orthorhombic CaZn$_3$S$_2$Se$_2$ (Amm2, no. 38)
functional: PET-OMat-S (machine-learned potential)
unit-cell volume: 374.8 Å³
number of formula units Z: 2

hexagonal KGeSb (P6$_3$mc, no. 186)
functional: DFT-PBEsol
unit cell volume: 188.4 Å³
number of atoms in the cell: 6
volume per atom: 31.40 Å³

Nb3W (Fm-3m)
functional: PET-MAD-S 1.6 (machine-learned potential)
volume of the conventional unit cell (16 atoms): 280.9 Å³

tetragonal CaMgCd (P4/nmm, no. 129)
functional: DFT-r2SCAN
unit-cell volume (Z = 2): 164.6 Å³
volume per atom: 27.44 Å³

CuPd5In2SnSb (Pm)
functional: DFT-r2SCAN
unit cell volume (Z = 1): 186.6 Å³

FeB-type YPt (Pnma, no. 62)
functional: vdW-DF2
unit cell volume (8 atoms): 192.5 Å³
volume per atom: 24.06 Å³

Mn2Co3Sn (Cmmm)
functional: DFT-PBEsol
unit cell volume (Z = 2): 148.0 Å³

Sc2Te3 (I41md)
functional: DFT-PBEsol
cell volume V: 765.5 Å³
number of formula units Z: 4

LaH2Br (R-3m)
functional: r²SCAN+D3(BJ)
unit cell volume (hexagonal axes): 444.5 Å³
number of formula units Z: 6

triclinic C$_{12}$H$_4$N$_2$S$_2$ (P$\bar{1}$, no. 2)
functional: rVV10
unit cell volume: 483.6 Å³
number of atoms in the cell: 40

trigonal RhAuPb$_2$ (P$\bar{3}$m1, no. 164)
functional: DFT-r2SCAN
unit cell volume (Z = 1): 90.92 Å³
volume per atom: 22.73 Å³

monoclinic SiGe (Cc, no. 9)
functional: PET-OMAD-S (machine-learned potential)
volume of the conventional unit cell (24 atoms): 509.5 Å³

orthorhombic Y$_2$Zn$_2$NiPtGe$_4$ (C222, no. 21)
functional: DFT-PBEsol
unit-cell volume: 340.0 Å³
number of atoms in the cell: 20

K2AgP (Cmcm)
functional: WC
unit cell volume (Z = 4): 440.8 Å³

rhombohedral AuTlO$_2$ (R$\bar{3}$m, no. 166)
functional: revPBE+D3(BJ)
unit-cell volume (hexagonal axes, 12 atoms): 175.0 Å³
volume per atom: 14.58 Å³

LiMnMo2O8 (C2/m)
functional: r²SCAN+U
unit cell volume (Z = 2): 312.2 Å³

Li8Be4SnGe3 (P-43m)
functional: DFT-HSE06
cell volume V: 204.6 Å³
number of atoms in the cell: 16

tetragonal antimonyl bromide (SbOBr) (P4/nmm, no. 129)
functional: HSEsol
unit cell volume (6 atoms): 119.4 Å³
volume per atom: 19.89 Å³

orthorhombic NbAuAl (Cmcm, no. 63)
functional: DFT-PBEsol
conventional cell volume: 197.1 Å³
number of atoms in the cell: 12

zinc orthosilicate-III
functional: r²SCAN+rVV10
cell volume (28 atoms): 341.3 Å³
volume per atom: 12.19 Å³

orthorhombic SrCaSi (Pnma, no. 62)
functional: r²SCAN+rVV10
volume of the unit cell: 358.8 Å³
number of atoms in the cell: 12
volume per atom: 29.90 Å³

tetragonal LuBi$_2$O$_4$I (P4/mmm, no. 123)
functional: DFT-r2SCAN
unit cell volume (Z = 1): 145.9 Å³
volume per atom: 18.24 Å³

Mg2WN3 (C2/c)
functional: DFT-r2SCAN
volume of the conventional unit cell (Z = 4): 283.0 Å³

CuMn2F6 (C2)
functional: r²SCAN+U
conventional cell volume (Z = 6): 669.1 Å³